Computed values

Sc$_4$RhPd$_2$ intermetallic [No. 166] by r2SCAN -> elastic modulus c$_{11}$ 159 GPa, elastic modulus c$_{12}$ 72.5 GPa, elastic modulus c$_{13}$ 78.2 GPa, elastic modulus c$_{33}$ 136 GPa, elastic modulus c$_{44}$ 54.8 GPa, elastic modulus c$_{14}$ 16.2 GPa